Calculations on SiGe4C3 (I-42m) with HSE06 yield a conventional cell volume (16 atoms) of 223.4 Å³.
Calculations on monoclinic RuCoAl2 (P21, no. 4) with PET-OMat-S (machine-learned potential) yield a unit cell volume (Z = 2) of 105.5 Å³.
With HSE06, we obtain for tetragonal tellurium dioxide (TeO2) (P-421c, no. 114) a cell volume (Z = 8) of 414.0 Å³.
Calculations on tetragonal RbLi2AsSe4 (I-42m, no. 121) with r2SCAN+rVV10 yield a unit-cell volume (16 atoms) of 421.6 Å³.